Q: What does r²SCAN give for Al<sub>2</sub>GaN<sub>3</sub> (space group Pnnm, No. 58)?
A: The conventional cell volume (Z = 4) is 260.6 Å³.

Task: estimate the HSE06+D3 result for ZrBr<sub>4</sub> (space group P2/c, No. 13).
Answer: conventional cell volume (Z = 2) 314.0 Å³

Task: estimate the LDA result for HgZn<sub>3</sub>Se<sub>4</sub> (space group P-43m, No. 215).
Answer: conventional cell volume 183.5 Å³ and number of formula units Z 1

Q: What does PET-OMat-S (machine-learned potential) give for rock-salt HfC (space group Fm-3m, No. 225)?
A: The conventional cell volume is 100.2 Å³ and the number of formula units Z is 4.

Task: estimate the rVV10 result for Ga<sub>2</sub>NP (space group P-6m2, No. 187).
Answer: conventional cell volume (4 atoms) 75.77 Å³ and volume per atom 18.94 Å³

Q: What does HSE06+D3(BJ) give for GeSnS3Te (space group P3m1)?
A: The conventional cell volume is 130.1 Å³, the number of formula units Z is 1 and the volume per atom is 21.68 Å³.

Q: What does PET-OMat-S (machine-learned potential) give for NiCoW<sub>2</sub> (space group Pmmm, No. 47)?
A: The conventional cell volume is 53.07 Å³ and the number of formula units Z is 1.

Q: What does AM05 give for NbWHf2Ge8 (space group Pmmm)?
A: The conventional cell volume (Z = 1) is 196.8 Å³.

Task: estimate the BEEF-vdW result for SnHgAg<sub>2</sub>Se<sub>4</sub> (space group I-42m, No. 121).
Answer: conventional cell volume 482.5 Å³ and number of formula units Z 2

Q: What does r²SCAN give for monoclinic GaInO<sub>3</sub> (space group C2/m, No. 12)?
A: The conventional cell volume is 247.2 Å³ and the number of atoms in the cell is 20.

Q: What does r²SCAN give for ZrKRbCl<sub>3</sub>F<sub>3</sub> (space group P-3, No. 147)?
A: The conventional cell volume (Z = 2) is 471.6 Å³.

Task: estimate the r²SCAN result for Al2InAs3 (space group Cmc21).
Answer: conventional cell volume 588.9 Å³ and number of formula units Z 4

Task: estimate the HSE12s result for Zn<sub>4</sub>Cd<sub>2</sub>SeTe<sub>5</sub> (space group P3m1, No. 156).
Answer: conventional cell volume 359.9 Å³ and number of formula units Z 1

Q: What does rev-vdW-DF2 give for C40 NbSi<sub>2</sub>?
A: The conventional cell volume (9 atoms) is 132.2 Å³ and the volume per atom is 14.69 Å³.

Task: estimate the PBEsol result for Al<sub>2</sub>Se<sub>3</sub> (space group R-3, No. 148).
Answer: conventional cell volume (hexagonal axes) 621.1 Å³ and number of atoms in the cell 30

Q: What does r²SCAN give for AgAuAl2S4 (space group I-4)?
A: The conventional cell volume (Z = 2) is 336.2 Å³ and the volume per atom is 21.01 Å³.

Q: What does r2SCAN+rVV10 give for Li2Sr2AgAsTe2 (space group P63/mmc)?
A: The conventional cell volume (16 atoms) is 428.0 Å³.

Task: estimate the r²SCAN result for SnAgMgLi (space group F-43m, No. 216).
Answer: conventional cell volume 298.7 Å³ and number of atoms in the cell 16

Q: What does r²SCAN give for VHfF<sub>6</sub> (space group Fm-3m, No. 225)?
A: The conventional cell volume is 535.7 Å³ and the number of formula units Z is 4.

Task: estimate the LDA result for MgCs<sub>2</sub>Br<sub>2</sub>Cl<sub>2</sub> (space group I4/mmm, No. 139).
Answer: conventional cell volume 427.6 Å³ and number of formula units Z 2

Task: estimate the r2SCAN+rVV10 result for In<sub>2</sub>TeS<sub>4</sub> (space group I4/m, No. 87).
Answer: conventional cell volume (14 atoms) 357.7 Å³ and volume per atom 25.55 Å³

Task: estimate the r²SCAN result for NiPt<sub>2</sub>Fe<sub>3</sub> (space group C2/m, No. 12).
Answer: conventional cell volume (Z = 2) 158.2 Å³

Task: estimate the PBEsol result for Mn<sub>6</sub>Si (space group R-3m, No. 166).
Answer: conventional cell volume (hexagonal axes, 21 atoms) 224.1 Å³

Q: What does r²SCAN give for Sr3MnN3 (space group P63/m)?
A: The conventional cell volume is 266.3 Å³ and the number of atoms in the cell is 14.

Q: What does MACE-MPA-0 (machine-learned potential) give for In<sub>4</sub>PAs<sub>2</sub>Sb (space group Pm, No. 6)?
A: The conventional cell volume is 243.4 Å³ and the number of formula units Z is 1.

Q: What does r²SCAN give for Li3CrNp2Se6 (space group C2/m)?
A: The conventional cell volume (24 atoms) is 547.9 Å³.

Q: What does revTPSS give for Sc5TiN6 (space group C2/m)?
A: The conventional cell volume is 263.3 Å³ and the number of formula units Z is 2.

Q: What does rev-vdW-DF2 give for Sn<sub>2</sub>Cs<sub>2</sub>Se<sub>3</sub> (space group P2<sub>1</sub>3, No. 198)?
A: The conventional cell volume (28 atoms) is 1026 Å³ and the volume per atom is 36.65 Å³.

Task: estimate the SCAN result for BaTaNO2 (space group P4mm).
Answer: conventional cell volume 71.42 Å³ and number of atoms in the cell 5

Task: estimate the PBEsol result for NbTe<sub>4</sub> (space group P4/mcc, No. 124).
Answer: conventional cell volume 285.9 Å³, number of formula units Z 2 and volume per atom 28.59 Å³

Q: What does optB88-vdW give for Cr2N (space group P-31m)?
A: The conventional cell volume is 88.02 Å³ and the number of atoms in the cell is 9.

Task: estimate the PET-OMat-S (machine-learned potential) result for Mg4Ta2Pd3Pt3 (space group P4/mmm).
Answer: conventional cell volume 194.1 Å³, number of atoms in the cell 12 and volume per atom 16.18 Å³